Calculated properties

Within r²SCAN, ordered Ba0.5Sr0.5La2BeO5 (P2_1, no. 4) is found to have a volume of the unit cell of 491.8 Å³ and a number of atoms in the cell of 36. In2MgO6Si (I4/m, no. 87) was studied in rMS-RPBEl, where its volume of the unit cell equals 207.4 Å³ and its number of formula units Z equals 2. Within PET-OMat-S (machine-learned potential), ordered AlSb0.5As0.5 (R-3m, no. 166) is found to have a volume of the unit cell (hexagonal axes) of 663.1 Å³ and a number of atoms in the cell of 24. Pt2CuAl (I4/mmm) was studied in optPBE-vdW, where its volume of the unit cell equals 114.4 Å³, its number of formula units Z equals 2 and its volume per atom equals 14.29 Å³.